Calculated properties

r2SCAN gives LuBeF$_{5}$ in P4/n a theoretical density of 4.88 g/cm3 and a cohesion energy of 5.76 eV/atom.
PBEsol predicts that the CoFe (010) surface in Cmmm (thickness t = 10.0 Å) has a density of states within about 0.2 eV of the Fermi energy of 0.947 states/eV per atom, a spin polarization around the Fermi energy of -64.32 % and a largest on-site spin moment of 2.768 μ_B.
r2SCAN gives SrTiSiO$_{5}$ in C2/c a theoretical density of 4.15 g/cm3, a decomposition energy (negative if stable) of 4 meV atom⁻¹ and a cohesion energy of 6.47 eV/atom.
Boltzmann equation in PET-MAD, on a structure that the potential relaxed and DFT didn't gives K2WO4 in Fd-3m (temperature: 300) a MLIP-BTE ratio of four-phonon to total scattering for heat-conducting modes at T = 300 K of 16 % and a thermal-conductivity-weighted median phonon mean free path at 300 K from the BTE with a machine-learning interatomic potential of 9.7 nm.
r2SCAN+rVV10 gives RbAlF4 in P4/mmm a theoretical density of 3.79 g/cm3, a decomposition energy (negative if stable) of 7 meV atom⁻¹ and a cohesion energy of 5.05 eV/atom.
r2SCAN gives Ca$_{2}$ZnAl$_{2}$N$_{4}$ in P6$_{3}$/mmc an enthalpy of formation of -1.0 eV/atom.
r2SCAN gives NbWS$_{2}$Se$_{2}$ in Pm (periodic 1/1 multilayer) (remark: doubtful: it includes the strain energy of another functional's geometry) an enthalpy of formation of -0.9 eV/atom.
r2SCAN gives Mg$_{2}$AgZn$_{3}$ in P6$_{3}$/mmc a theoretical density of 5.86 g/cm3, a cohesion energy of 1.95 eV/atom and a density of states at the Fermi level of 0.25 per eV per atom.
DD-RSH-CAM with spin-orbit coupling gives Rb$_{3}$As$_{7}$ in P$\bar{1}$ a calculated VBM–CBM gap of 2.7 eV.
r2SCAN+rVV10 with independent particles and HSE06's gap gives Cs2KAlAs2 in Ibam (gap: HSE06, wavelength: 589, thickness: 500) a high-frequency dielectric constant ε$_{∞}$ in the independent-particle approximation of 6.37.
r2SCAN+rVV10 predicts that Li$_{3}$Ag$_{9}$Au$_{4}$Te$_{8}$ in C2 has a cell volume per atom of 23 Å^3/atom.
r2SCAN+rVV10 gives IrCa$_{2}$I in R-3m a theoretical density of 5.90 g/cm3 and a cohesion energy of 4.11 eV/atom.
LDA gives the (010) surface of Mg2Cu in Fddd (6.7 Å film) a calculated VBM–CBM gap of 0.0 eV. In the lab, bulk Mg2Cu (Fddd) shows a band gap of 0 eV (metallic, no gap).
r2SCAN predicts that Li2Cd3SiAs4 in I-42m has a theoretical density of 5.14 g/cm3, a decomposition energy (negative if stable) of 83 meV atom⁻¹ and a cohesion energy of 2.60 eV/atom.
r2SCAN+rVV10 gives Cs2Hg3Se4 in Ibam an enthalpy of formation of -0.8 eV/atom.
r2SCAN gives VH$_{2}$ in I4/mmm a net spin moment of 0.0 μB/atom.